Calculated properties

| Compound | Symmetry | Functional | Result |
|---|---|---|---|
| monoclinic Al2Au8Ti | C2/m | DFT-r2SCAN | total magnetic moment per formula unit 0.00 μB |
| rhombohedral NiCa4O6 | R-3c | DFT-r2SCAN | total magnetic moment 0.00 μB per formula unit |